[r²SCAN] orthorhombic Hf3AsN (Cmcm): nearest-neighbour bond length d(Hf–N) = 2.20 Å, nearest-neighbour bond length d(Hf–As) = 2.68 Å
[r²SCAN+rVV10] monoclinic AuSbSe3 (C2/m): nearest-neighbour bond length d(Au–Se) = 2.50 Å, nearest-neighbour bond length d(Sb–Se) = 2.62 Å
[r²SCAN+rVV10] C17H16O (P21): nearest-neighbour bond length d(C–H) = 1.08 Å, NN C–C separation = 1.34 Å, nearest-neighbour bond length d(C–O) = 1.36 Å
[r²SCAN+rVV10] tetragonal yttrium antimonide (Y2Sb) (I4/mmm): nearest-neighbour bond length d(Y–Sb) = 3.11 Å, NN Y–Y separation = 3.14 Å